First-principles data

Within PET-OMat-S (machine-learned potential), InC [Fm-3m] is found to have a cell volume (8 atoms) of 111.5 Å³.

Within r2SCAN meta-GGA, SrZn4 [I4/mmm] is found to have a cell volume of 194.3 Å³ and a number of formula units Z of 2.

Within r²SCAN+rVV10, Ca2Cu [Pnma] is found to have a cell volume (Z = 4) of 361.2 Å³.

B5C2 [P21/c] was studied in r2SCAN meta-GGA, where its cell volume (28 atoms) equals 197.4 Å³.